Computed values

KSnSbO3 in P213 was studied in r2SCAN meta-GGA, where its unit cell volume equals 562.6 Å³, its number of atoms in the cell equals 24 and its volume per atom equals 23.44 Å³.

Within r2SCAN+rVV10, Ge2SnCl7F in Cm, #8 is found to have a unit-cell volume of 554.9 Å³, a number of atoms in the cell of 22 and a volume per atom of 25.22 Å³.

AlBAs2 in P-4m2 was studied in GGA-PBEsol, where its unit cell volume (4 atoms) equals 72.14 Å³.

Within GGA-PBEsol, GeSc2Te4 in I-4, #82 is found to have a cell volume of 488.7 Å³, a number of formula units Z of 2 and a volume per atom of 34.90 Å³.

Nb2IrPtSn2 in R3m was studied in DFT-LDA, where its unit cell volume (hexagonal axes) equals 350.3 Å³ and its number of formula units Z equals 3.

C12H36AlCl3O6S6 in R-3, #148 was studied in r2SCAN+rVV10, where its volume of the unit cell (hexagonal axes, Z = 3) equals 1962 Å³.

lithium tetraselenophosphate (Li3PSe4) in I-42m, #121 was studied in GGA-PBEsol, where its unit cell volume equals 358.9 Å³, its number of formula units Z equals 2 and its volume per atom equals 22.43 Å³.

Within MACE-MPA-0 (machine-learned potential), Cs3RbTeSSe4 in Cm, #8 is found to have a unit cell volume of 819.8 Å³, a number of formula units Z of 2 and a volume per atom of 40.99 Å³.

Within GGA-PBE, rocksalt scandium monosulfide in Fm-3m, #225 is found to have a conventional cell volume (8 atoms) of 142.3 Å³.

Within GGA-PBEsol, manganese selenide (MnSe) in P63/mmc, #194 (remark: doubtful) is found to have a cell volume (Z = 2) of 70.67 Å³.

Within MACE-MPA-0 (machine-learned potential), W2TaMoP4 in P-6m2, #187 is found to have a volume of the conventional unit cell of 231.8 Å³ and a number of atoms in the cell of 16.

Within r2SCAN meta-GGA, YAu4Al8Si in I4/mmm is found to have a unit cell volume (56 atoms) of 1024 Å³ and a volume per atom of 18.29 Å³.

YZrAl6 in P-6m2 was studied in PET-OMat-S (machine-learned potential), where its unit-cell volume (8 atoms) equals 147.3 Å³.

Al2Cu in C2/m was studied in DFT-LDA, where its unit cell volume (12 atoms) equals 165.9 Å³.

Within r2SCAN+rVV10, rocksalt strontium sulfide in Fm-3m, #225 is found to have a unit-cell volume of 217.8 Å³, a number of atoms in the cell of 8 and a volume per atom of 27.22 Å³.

Within PET-OMat-S (machine-learned potential), Ru4Ta3NbC6 in P1 is found to have a unit cell volume (14 atoms) of 168.7 Å³.

Within GGA-PBEsol, In2AlGaO6 in Imm2, #44 is found to have a unit cell volume of 315.2 Å³ and a number of atoms in the cell of 20.

Within r2SCAN meta-GGA, YAcNb2O8 in I-4, #82 is found to have a unit cell volume (Z = 2) of 331.4 Å³.

Ba3NiO4 in R-3c, #167 was studied in GGA-PBEsol, where its unit-cell volume (hexagonal axes, Z = 6) equals 855.2 Å³ and its volume per atom equals 17.82 Å³.

Within PET-OMat-S (machine-learned potential), Sc2InGaN4 in Cmmm, #65 is found to have a conventional cell volume of 185.0 Å³ and a number of formula units Z of 2.

rock-salt ZrN in Fm-3m was studied in r2SCAN meta-GGA, where its unit cell volume equals 96.45 Å³ and its number of formula units Z equals 4.

PtGe4 in P3121, #152 was studied in r2SCAN meta-GGA, where its cell volume V equals 269.9 Å³ and its number of formula units Z equals 3.

12R-lead iodide in R-3m, #166 was studied in PBE+D3(BJ), where its volume of the unit cell (hexagonal axes, Z = 6) equals 749.6 Å³.

Within DFT-LDA, Ga3PAsSb in P3m1, #156 is found to have a cell volume V (Z = 1) of 139.0 Å³.

Ni15Al4Sb in P4/mmm was studied in GGA-PBE, where its volume of the conventional unit cell equals 231.4 Å³ and its number of formula units Z equals 1.

T′-phase neodymium cuprate was studied in r2SCAN+rVV10, where its unit cell volume (14 atoms) equals 189.3 Å³ and its volume per atom equals 13.52 Å³.

VPd2Ag in P4/mmm, #123 was studied in GGA-PBEsol, where its volume of the conventional unit cell (4 atoms) equals 58.38 Å³.

KLa7Pt2Rh2Te6 in P-3m1, #164 was studied in r2SCAN+rVV10, where its cell volume (18 atoms) equals 549.5 Å³.

yttrium disulfide (YS2) in C2/m, #12 was studied in GGA-PBEsol, where its cell volume (Z = 4) equals 265.7 Å³.

Within GGA-PBEsol, FeRhPt4 in Amm2 is found to have a unit cell volume (12 atoms) of 172.5 Å³.

Within r2SCAN+rVV10, CrO3 in R3 is found to have a cell volume V (hexagonal axes) of 550.4 Å³, a number of formula units Z of 9 and a volume per atom of 15.29 Å³.

Within GGA-PBEsol, Ir3In in I4/mmm, #139 is found to have a volume of the unit cell (8 atoms) of 121.5 Å³ and a volume per atom of 15.19 Å³.